Measurements on Cr2N (P-31m) find a formation enthalpy of -105.34 kJ/mol, or -0.36391 eV/atom (298 K). With HSEsol, we obtain for Cr2N (P-31m, no. 162) an E_f of -0.38 eV per atom.

Calculations on CdNbF6 (Fm-3m, no. 225) with MS1 yield an E_f of -2.59 eV per atom.

With r2SCAN, we obtain for TaNb3C2As2 (P3m1) an E_f of -0.73 eV per atom.

With rev-vdW-DF2, we obtain for HfSn2S2Se4 (Cm, no. 8) an E_f of -0.72 eV per atom.

With LDA, we obtain for Sr6ZnGa (Cmmm) an E_f of -0.15 eV per atom.

With BLYP, we obtain for kagome Fe3Sn2 an E_f of 0.14 eV per atom.

Calculations on TaVNi14 (P4/mmm, no. 123) with r2SCAN yield an E_f of -0.11 eV per atom.

Calculations on BaSb2 (P2_1/m, no. 11) with r2SCAN+rVV10 yield an E_f of -0.90 eV per atom.